First-principles data

r2SCAN meta-GGA predicts that Ba2LaCoO6 (space group Fm-3m) (remark: another spin order may be lower) has a total spin moment of 2.0 μB/formula unit.
r2SCAN+rVV10 gives LuInS2 (lutetium indium sulfide) (space group No. 166) a total spin moment of 0.00 μB/formula unit.
r2SCAN meta-GGA predicts that WCr2Al intermetallic (space group No. 44) has a total spin moment of 0.00 μB/formula unit.
r2SCAN+D4 gives alpha-arsenic telluride (space group No. 12) a total spin moment of 0.00 μB/formula unit.